crystal  space group  theory  result
VMoC  I-4m2  DFT-LDA  density of states within about 0.2 eV of the Fermi level 0.690 states/eV per atom
NbV  Pm-3m  r2SCAN meta-GGA  density of states within about 0.2 eV of the Fermi level 1.780 states/eV per atom; mean Fermi velocity 4.092 10⁵ m/s; Drude plasma energy (mean over directions) 8.315 eV; resistivity times mean free path, ρλ (mean over directions) 3.732 10⁻¹⁶ Ω m²